First-principles data

Formula & Symmetry & Theory & Debye characteristic temperature from elastic data [K] \\
\hline
Ag$_2$CdGeS$_3$Se & Cm & DFT (PBEsol) & 212.9 \\
Ga$_5$P$_4$As & Imm2 & PET-OMat-S+D3(BJ) (machine-learned potential) & 398.1 \\